Calculated properties

| formula | system | theory | conductivity effective mass m*a (300 K) [m₀] | 300 K effective mass for conductivity in the b direction [m₀] | conductivity effective mass along the c axis at room temperature [m₀] |
|---|---|---|---|---|---|
| β-NaFeO2-type MgSiN2 | free holes | PBEsol on HSE06 bands | 3.0 | 2.0 | 1.0 |